{"compound": "Mn6CoB6", "space_group": "Cmmm", "method": "DFT-r2SCAN", "mass density [g cm⁻³]": 6.68, "energy relative to competing phases [meV atom⁻¹]": 23, "cohesive energy (E_coh) [eV per atom]": 5.14, "electronic density of states at the Fermi level N(EF) [per eV per atom]": 0.34}
{"compound": "Hg2Cd", "space_group": "No. 180", "method": "DFT-r2SCAN", "mass density [g cm⁻³]": 11.98, "cohesive energy (E_coh) [eV per atom]": 0.64, "electronic density of states at the Fermi level N(EF) [per eV per atom]": 0.31}
{"compound": "HfZrCN", "space_group": "P4/mmm", "method": "DFT-PBEsol", "volume per atom [Å³ per atom]": 12.0}
{"compound": "(100)-oriented Ba2Si surface", "space_group": "No. 62", "method": "DFT-PBE", "surface formation energy [J/m²]": 0.47}
{"compound": "InAlSe3", "space_group": "Cmc21", "method": "a fit to the RPA's screening (on r2SCAN's bands)", "screening parameter μ [Å⁻¹]": 1.19}
{"compound": "Au3IrI6", "space_group": "No. 148", "method": "r2SCAN+rVV10", "mass density [g cm⁻³]": 8.11, "energy relative to competing phases [meV atom⁻¹]": 29, "cohesive energy (E_coh) [eV per atom]": 2.85}
{"compound": "Ca3YGeSi5", "space_group": "No. 38", "method": "DFT-r2SCAN", "volume per atom [Å³ per atom]": 21.3}
{"compound": "Co5Pd", "space_group": "No. 123", "method": "DFT-r2SCAN", "mass density [g cm⁻³]": 9.45, "cohesive energy (E_coh) [eV per atom]": 4.59, "electronic density of states at the Fermi level N(EF) [per eV per atom]": 0.88}
{"compound": "NaAgMnTe2", "space_group": "No. 43", "method": "r2SCANh", "maximum local magnetic moment [μ_B]": 4.44, "μ0M [T]": 0.00, "FM stabilisation energy against the most favourable competing order [meV per magnetic atom]": -52}
{"compound": "hexagonal Ge2Sb2Te5", "experiment": "density = 6.441 g/cm³ (trigonal, X-ray density)", "method": "r2SCAN+rVV10", "mass density [g cm⁻³]": 6.32, "energy relative to competing phases [meV atom⁻¹]": 20, "cohesive energy (E_coh) [eV per atom]": 3.00}
{"compound": "AlBN2", "space_group": "No. 160", "method": "GW (G₀W₀@PBEsol)", "theoretical direct band gap [eV]": 5.343}
{"compound": "CsCl-type HfRu", "method": "DFT-r2SCAN", "λep": 0.103, "electron mean free path (EMFP) at 300 K [nm]": 52.19}
{"compound": "KLiNiF6", "space_group": "No. 216", "method": "r2SCAN+U", "magnetization M [Bohr magnetons per atom]": 0.00}
{"compound": "Gd2WO6", "space_group": "No. 19", "method": "r2SCAN+U", "mass density [g cm⁻³]": 7.88, "energy relative to competing phases [meV atom⁻¹]": 17}
{"compound": "SrZrN2", "space_group": "P4/nmm", "method": "r2SCAN+rVV10", "mass density [g cm⁻³]": 5.09, "cohesive energy (E_coh) [eV per atom]": 6.00}
{"compound": "RbCoF3", "space_group": "No. 221", "experiment": "Néel temperature = 100 K (approximate)", "method": "r2SCAN linear response, Monte Carlo", "Néel temperature from linear-response theory [K]": 188}